DFT results

Task: estimate the r²SCAN+rVV10 result for an I-42d SiO2(110)/Cmcm NaAlF4(010) junction.
Answer: minimum interfacial distance 1.60 angstrom